Calculated properties

CaTiOF₄ (C2/c) was studied in r²SCAN, where its unit cell volume equals 390.6 Å³ and its number of formula units Z equals 4.

Li₃CuFe₂O₆ (C2/m) was studied in r2SCAN+U, where its unit cell volume (24 atoms) equals 214.8 Å³.

Sn₃Pt₂S₈Se₂ (P3m1) was studied in optPBE-vdW, where its unit cell volume (Z = 1) equals 345.8 Å³.

α-AlF3 (R-3c) was studied in mBEEF, where its cell volume V (hexagonal axes, Z = 6) equals 267.2 Å³ and its volume per atom equals 11.13 Å³.

Within PET-OMat-S (machine-learned potential), TaAu (P4/mmm) is found to have a unit cell volume (2 atoms) of 35.15 Å³.

LiNi₄Al₃ (P4/mmm) was studied in r²SCAN, where its unit-cell volume equals 92.08 Å³ and its number of atoms in the cell equals 8.

Within GGA-PBE, CrIr₃ (Pm3̄m) is found to have a unit cell volume of 55.54 Å³, a number of formula units Z of 1 and a volume per atom of 13.89 Å³.

CsCl-type TiCo was studied in RPBE, where its volume of the conventional unit cell (2 atoms) equals 27.36 Å³.

Within r²SCAN, SnSi₂Ge₃ (Pmn2₁) is found to have a cell volume of 282.4 Å³, a number of formula units Z of 2 and a volume per atom of 23.53 Å³.

NbWAl10 (P312) was studied in r²SCAN, where its conventional cell volume (12 atoms) equals 185.9 Å³.

Within CAM-B3LYP, Na₂GaAlO₄ (I4̄) is found to have a unit cell volume of 200.9 Å³ and a number of formula units Z of 2.

Within GGA-PBE, MgGa2Te4 (I-4) is found to have a cell volume V (14 atoms) of 468.0 Å³.